orthorhombic BaBr₂ (100) on an orthorhombic ScAlN₂ (010) [wurtzite (10-10)] substrate was studied in r2SCAN+rVV10, where its interfacial work of separation equals 0.843 J m-2, its shortest nearest-neighbour distance across the interface equals 2.74 Å and its interfacial dipole equals 0.462 eV.
I41/amd Mo2N(001) on P4/mcc TaTe4(100) was studied in r2SCAN+rVV10, where its interfacial work of separation equals 1.56 J m-2, its shortest nearest-neighbour distance across the interface equals 2.75 Å and its contact potential difference equals -1.22 eV.
Within r2SCAN+rVV10, cubic CaTe (100) on a cubic ZnTe (110) substrate is found to have an interfacial work of separation of 0.21 J m-2, a shortest nearest-neighbour distance across the interface of 2.80 Å and an interfacial dipole of -0.74 eV.
Within r2SCAN+rVV10, Cmc21 ZrGeTe4(010) on P-4m2 AlInP2(100) [zincblende (110)], fit 3 is found to have an interfacial work of separation of 0.185 J m-2, a shortest nearest-neighbour distance across the interface of 2.57 Å and an interfacial dipole of -0.0140 eV.
Within r2SCAN+rVV10, rhombohedral Al₂O₃ (011̄2) on a rhombohedral Ga₂O₃ (101̄1) substrate, lattice match 3 is found to have an interfacial work of separation of 2.01 J m-2, a shortest nearest-neighbour distance across the interface of 1.83 Å and an interfacial dipole of -0.400 eV.
cubic LaB₆ (111) on a cubic AcH₂ (110) substrate was studied in r2SCAN+rVV10, where its interfacial work of separation equals 1.13 J m-2, its shortest nearest-neighbour distance across the interface equals 2.65 Å and its contact potential difference equals 2.02 eV.
hexagonal WC (112̄0) on a trigonal GaAsO₄ (011̄2) substrate was studied in r2SCAN+rVV10 (remark: this method failed a lab check: work of separation), where its interfacial work of separation equals 1.88 J m-2.
orthorhombic perovskite NaMgF₃ (101) on an orthorhombic La₃TaO₇ (100) substrate was studied in r2SCAN+rVV10, where its interfacial work of separation equals 0.96 J m-2, its shortest nearest-neighbour distance across the interface equals 2.14 Å and its interfacial dipole equals 1.76 eV.
Within r2SCAN+rVV10, P2/c ZnWO4(110) on R-3c InBO3(10-14) is found to have an interfacial work of separation of 1.45 J m-2, a shortest nearest-neighbour distance across the interface of 2.07 Å and an interfacial dipole of 1.71 eV.
Within r2SCAN+rVV10, P4/mmm TiAl(110) on Fm-3m CaS(100) (remark: this method failed a lab check: work of separation) is found to have an interfacial work of separation of 1.43 J m-2.
cubic ZrRh₃ (100) on a body-centered cubic W (100) substrate, lattice match 3 was studied in r2SCAN+rVV10, where its interfacial work of separation equals 5.92 J m-2, its shortest nearest-neighbour distance across the interface equals 2.42 Å and its contact potential difference equals 0.288 eV.
orthorhombic BaAg₂ (011) on a cubic CdS (110) substrate was studied in r2SCAN+rVV10 (remark: this method failed a lab check: work of separation), where its interfacial work of separation equals 1.10 J m-2.